{"formula": "Cs2U2NpSe6", "sg": "C2/m", "xc": "r²SCAN+rVV10", "minimum U–Se interatomic distance [Å]": 2.89, "minimum Np–Se interatomic distance [Å]": 2.93, "minimum Cs–Se interatomic distance [Å]": 3.61}
{"formula": "A15 Nb3Al", "sg": "Pm-3n", "xc": "r²SCAN", "ωp [eV]": 4.39, "vF,rms [×10⁵ m/s]": 2.75, "product of resistivity and mean free path [×10⁻¹⁶ Ω m²]": 7.63}
{"formula": "SrNbNO2", "sg": "I4cm", "case": "+0.5% uniaxial deformation along [110]", "xc": "GGA-PBEsol", "lowest zone-center optical phonon frequency (negative if imaginary) [cm⁻¹]": 89.45}
{"formula": "GaCrTaO6", "sg": "P42nm", "xc": "r²SCAN+U", "magnitude of the Cr spin magnetic moment with spin-orbit coupling [Bohr magnetons]": 1.77, "total spin moment (SOC included) [μB per formula unit]": 2.00}